Calculated properties

SnOS in P213 | PET-OMAD-S (machine-learned potential) (remark: without LO-TO splitting) | highest zone-center phonon frequency 521 cm-1
TiBr2 in Fm-3m | DFT-PBEsol (remark: without LO-TO splitting) | highest zone-center phonon frequency 161 cm-1